1. V₂CSb (R3̄m): DFT (r2SCAN) ε″ (interband, 0.5 eV) 62, ε″ (interband, 0.75 eV) 63, ε″ (interband, 1 eV) 44, ε″ (interband, 1.25 eV) 39, ε″ (interband, 1.5 eV) 41, ε″ (interband, 2 eV) 22
2. In₈RuY₂ (P4/mmm): DFT (r2SCAN) mean Y Bader volume 17.1 Å³, mean Ru Bader volume 21.5 Å³, mean In Bader volume 25.3 Å³